| compound | functional | remark | frequency of the most intense Raman mode in the 120–400 cm⁻¹ range [cm^-1] |
|---|---|---|---|
| natroxalate (sodium oxalate) | r2SCAN+rVV10 | with a line 88% as strong at 128 cm⁻¹ | 147 |